DFT results

| Compound | Space group | measured | Method | Remark | Bulk over shear modulus | Longitudinal sound speed [km/s] | Transverse sound speed [km/s] | Mean sound speed [km/s] | Debye temperature [K] | Minimum lattice thermal conductivity [W/(m K)] |
|---|---|---|---|---|---|---|---|---|---|---|
| CaZn11 | I4_1/amd, #141 | - | r²SCAN | metallic, and in good metals electrons carry most of the heat | 1.57 | 4.82 | 2.83 | 3.14 | 374 | 0.94 |
| SrLa2Mn3O9 | P-3m1, #164 | - | r2SCAN+U | metallic, and in good metals electrons carry most of the heat | 1.78 | 7.12 | 4.03 | 4.49 | 589 | 1.6 |
| La4Pd12Pt | Im-3m | - | r²SCAN | metallic, and in good metals electrons carry most of the heat | 4.85 | 3.93 | 1.58 | 1.79 | 200 | 0.56 |
| LaNiRhGe2 | P4/nmm, #129 | - | r²SCAN | metallic, and in good metals electrons carry most of the heat | 1.86 | 5.18 | 2.89 | 3.22 | 368 | 0.90 |
| CaMnF5 | C2/c, #15 | - | r2SCAN+U | - | 2.86 | 5.90 | 2.88 | 3.24 | 395 | 1.1 |
| Zr2FeSi2 | C2/m, #12 | - | r²SCAN | metallic, and in good metals electrons carry most of the heat | 1.53 | 6.76 | 3.99 | 4.42 | 519 | 1.3 |
| Zr3PtN | Cmcm, #63 | - | r²SCAN | metallic, and in good metals electrons carry most of the heat | 2.09 | 5.59 | 3.02 | 3.37 | 390 | 0.97 |
| C8H4O4Sn | C2 | - | r2SCAN+rVV10 | - | 2.05 | 3.38 | 1.84 | 2.05 | 274 | 0.79 |
| La2IrGa | P2_1/m, #11 | - | r²SCAN | metallic, and in good metals electrons carry most of the heat | 3.22 | 3.16 | 1.48 | 1.67 | 167 | 0.39 |
| Ca2Fe2As2N | C2/m, #12 | - | r²SCAN | - | 1.76 | 5.08 | 2.89 | 3.21 | 367 | 0.89 |
| alpha-mercury(II) iodide | - | longitudinal speed of sound 1.896 km/s (tetragonal, 293 K, Hill average from single-crystal constants, ultrasonic pulse), transverse speed of sound 0.959 km/s (tetragonal, 293 K, Hill average of single-crystal elastic constants, ultrasonic pulse), Debye temperature 94 K (tetragonal, 293 K, from elastic constants, Hill average from single-crystal constants, ultrasonic pulse) | r2SCAN+rVV10 | - | 2.81 | 1.89 | 0.93 | 1.04 | 91 | 0.18 |
| Zr2Co2Au | P4/mbm, #127 | - | r²SCAN | metallic, and in good metals electrons carry most of the heat | 2.21 | 4.84 | 2.57 | 2.87 | 336 | 0.86 |
| GdB4 (gadolinium tetraboride) | P4/mbm, #127 | - | r²SCAN | metallic, and in good metals electrons carry most of the heat | 1.17 | 7.75 | 4.89 | 5.39 | 737 | 2.1 |
| InSbO4 (indium antimonate) | P2_1/c, #14 | - | r²SCAN | - | 2.09 | 6.76 | 3.65 | 4.07 | 526 | 1.5 |
| ZnMnSnF6 | P-31c, #163 | - | r2SCAN+U | - | 3.39 | 4.71 | 2.17 | 2.44 | 298 | 0.85 |
| NiV2O6 (nickel(II) metavanadate) | C2/c, #15 | - | r2SCAN+U | - | 1.97 | 5.74 | 3.16 | 3.52 | 445 | 1.2 |